{"compound": "Ti3Fe8Al", "space_group": "#160", "method": "r2SCAN + SOC", "magnetic anisotropy constant [MJ/m³]": -0.063, "magnetic anisotropy energy [meV per magnetic atom]": -0.0077, "spin magnetisation [T]": 1.06}
{"compound": "YWFe11", "space_group": "#44", "method": "r2SCAN + SOC", "magnetic anisotropy constant [MJ/m³]": 2.20, "magnetic anisotropy energy [meV per magnetic atom]": 0.22, "magnetic anisotropy field [T]": 3.2, "magnetic hardness parameter": 0.96, "bound on the energy product [kJ/m³]": 601, "spin magnetisation [T]": 1.74}